Calculated properties

Task: estimate the DFT-HSE06 result for tetragonal Pb₂Cu(OH)₂Cl₃ (space group I4₁/acd, No. 142).
Answer: computed electronic band gap 3.25 eV

Q: What does r2SCAN+rVV10 give for tetragonal CsCaHCl₂ (space group P4/mmm, No. 123)?
A: The density of states effective mass for electrons is 1.2 mₑ, the effective density of states for electrons at T = 300 K is 3.5e+19 cm⁻³, the CB1–CB2 separation is 0.98 eV, the hole effective mass is 0.98 mₑ, the density-of-states mass md* for holes is 1.2 mₑ and the effective valence band density of states (300 K) is 3.5e+19 cm⁻³.

Q: What does DFT-r2SCAN give for Sc3RhIn2AlGe2 (space group Amm2)?
A: The Bader partial charge averaged over Sc sites is 1.52 e, the Bader partial charge averaged over Rh sites is -2.27 e, the Bader partial charge averaged over In sites is -0.09 e, the Bader partial charge averaged over Al sites is 1.55 e and the Bader partial charge averaged over Ge sites is -1.83 e.

Task: estimate the r2SCAN with HSE06 band edges result for a Sn-for-Bi substitution in α-bismuth tantalate (remark: further charges may be stable).
Answer: 0–0 transition energy for electron capture starting from charge state 0 2.57 eV, Franck–Condon shift for electron capture at charge 0 1.00 eV, mean energy of the phonons coupled to electron capture by a center of charge 0 59 meV, HR factor S, lower limit (e⁻ capture, charge state 0) 16.9, classical nonradiative multiphonon (NMP) barrier for electron capture in charge state 0 0.62 eV and Eem (radiative e⁻ capture, initial charge 0) 1.57 eV

Q: What does DFT-r2SCAN give for tetragonal Ra₂NiN₂ (space group I4/mmm, No. 139)?
A: The electron band mass is 0.56 mₑ.

Q: What does DFT-HSE06 give for Nb6NiPt (space group Pm-3)?
A: The ΔHf is -0.27 eV per atom.

Task: estimate the r2SCAN+rVV10 with HSE06 band edges result for a Se antisite on the S site in monoclinic ordered SiSe₁.₅S₀.₅ (space group Cm, No. 8) (in the growth limit that most favours this defect).
Answer: charge-state 0 formation energy (EF at the VB maximum) -0.02 eV

Task: estimate the r2SCAN+rVV10 result for tetragonal ThP₂S₆ (space group P4₂/m, No. 84).
Answer: density of states effective mass for electrons 4.5 mₑ, effective density of states for electrons at T = 300 K 2.4e+20 cm⁻³, CB1–CB2 separation 0.00 eV, hole effective mass 3.0 mₑ, density-of-states mass md* for holes 6.0 mₑ and effective valence band density of states (300 K) 3.7e+20 cm⁻³

Task: estimate the DFT (LDA) result for monoclinic Si₂STe₂Se (space group Cm, No. 8).
Answer: directional harmonic mean hole mass ⟨1/mh*⟩⁻¹ 1.091 mₑ, highest Γ-point phonon frequency of the simulation cell 528.7 cm-1 and ΔE_mix vs. Cm Si₂SSe₃ and Cm Si₂STe₃ 7.970 meV atom⁻¹

Q: What does DFT-r2SCAN give for trigonal BaBiRuO₆ (space group P312, No. 149)?
A: The Pugh's ratio B/G is 2.55, the longitudinal sound velocity is 4.62 km/s, the S-wave velocity VS is 2.35 km/s, the Debye sound velocity vD is 2.63 km/s, the characteristic Debye temperature Θ is 309 K and the minimum lattice thermal conductivity κ_min is 0.81 W/(m·K).

Task: estimate the DFT-r2SCAN result for tetragonal Fe₆Co₂N (space group I4/mmm, No. 139).
Answer: 450 nm reflectance 52 %, 550 nm reflectance 53 %, 633 nm reflectance 55 % and 650 nm reflectance 55 %

Task: estimate the DFT-r2SCAN result for orthorhombic ordered Sc₀.₇₅Ga₀.₂₅N (space group Pmmm, No. 47) (biaxially strained by +1.6% in the (010) plane).
Answer: first-shell Sc bond distance (max.) 2.282 Å and εzz (z normal to the (010) plane) -1.062 %

Task: estimate the DFT-r2SCAN result for Ca2YZn3 (space group P4/mmm).
Answer: ⟨V_Bader⟩(Ca) 15.3 Å³, ⟨V_Bader⟩(Y) 17.9 Å³ and ⟨V_Bader⟩(Zn) 31.3 Å³

Task: estimate the r2SCAN+rVV10 result for orthorhombic PdGaF₇ (space group Immm, No. 71).
Answer: net magnetization 0.00 μ_B/atom

Task: estimate the DFT-PBEsol result for cubic RhCuAl₂ (space group Fm-3m, No. 225) (remark: without LO-TO splitting).
Answer: highest optical phonon frequency at Γ 312 cm-1

Q: What does r2SCAN + spin-orbit coupling give for triclinic C₄H₁₄Br₄N₂Pb (space group P-1, No. 2)?
A: The spin splitting ΔEVB is 0.00 meV, the k-linear spin-splitting coefficient of the valence band is 0.00 eV Å, the conduction band spin-splitting energy is 0.00 meV and the conduction-band spin-splitting coefficient α is 0.00 eV Å.